DFT results

Sr2FeMoO6 [I4/m] was studied in r2SCAN, where its total magnetic moment per formula unit equals 4.0 μB. SrCuSb [P63/mmc] was studied in r²SCAN+rVV10, where its total spin moment equals 0.00 μB/formula unit. Cu14MgO16 [P-1] was studied in r²SCAN+U+rVV10 (remark: the magnetic order is undecided), where its magnetic moment equals 1.10 μB per formula unit. NiTeSe [P3m1] was studied in r²SCAN+rVV10, where its magnetic moment per formula unit equals 0.00 μB. ThGe2As4 [Cccm] was studied in r2SCAN, where its total spin moment equals 0.00 μB/formula unit. Within r2SCAN, YAuF6 [P42/m] is found to have a net moment of 0.00 μB/formula unit. InAl(BO3)2 [C2] was studied in r2SCAN, where its magnetic moment equals 0.00 μB per formula unit. LaCuO3 [R-3c] was studied in HSEsol, where its total spin moment per formula unit equals 0.00 μB. TlScO2 [R-3m] was studied in r²SCAN+rVV10, where its net magnetisation per formula unit equals 0.00 μB. Within LAK, L10 FePt [P4/mmm] is found to have a magnetic moment of 3.54 μB per formula unit. BeV2O6 [P-1] was studied in r²SCAN+U, where its net moment per formula unit equals 0.00 μB. Within r2SCAN, L12 MnPt3 [Pm-3m] is found to have a total spin moment per formula unit of 4.55 μB. Within r2SCAN, Mn3FeSe5 [I-4m2] is found to have a magnetic moment per formula unit of 0.00 μB. Within r2SCAN, Mg13TeS12 [C2/m] is found to have a magnetic moment of 0.00 μB per formula unit. TaPd4PtAu4 [Cmmm] was studied in r2SCAN, where its net magnetic moment equals 0.00 μB/formula unit. Ag5SbPON [P-1] was studied in r²SCAN+rVV10, where its net magnetic moment equals 0.00 μB/formula unit. Within r2SCAN, Mo3Pt12Al [P4/mmm] (remark: another spin order may be lower) is found to have a total spin moment per formula unit of 5.51 μB. Within PBEsol, BaSrMgWO6 [F-43m] is found to have a magnetic moment of 0.00 μB per formula unit. Within r2SCAN, Mg2Rh3Si [Cmmm] is found to have a magnetic moment per formula unit of 0.00 μB. Within r²SCAN+U, TlCuO [P212121] is found to have a total magnetic moment of 0.00 μB/formula unit. Within PBE, CsCl-type TiCu is found to have a total magnetic moment per formula unit of 0.90 μB. Within r2SCAN, NpMnCoP2 [I-4m2] is found to have a magnetic moment per formula unit of 0.00 μB. Within PBEsol, Ti3In2 [R-3m] (remark: other calculations of this phase find no net moment) is found to have a magnetic moment per formula unit of 1.25 μB. Hf2CrMn [Fm-3m] was studied in HSE06 (remark: another spin order may be lower), where its total spin moment equals 2.94 μB per formula unit.